Calculated properties

[r2SCAN meta-GGA] LaIn3O6 [Ia-3]: total magnetic moment per atom = 0.00 μ_B/atom
[r2SCAN with HSE06 band edges] KNaLaNbO5 [P4/nmm], Ti at the Nb position (remark: further charges may be stable): number of unpaired electrons in the +1 charge state = 0.00, number of unpaired electrons in the 0 charge state = 1, number of unpaired electrons in the -1 charge state = 0.00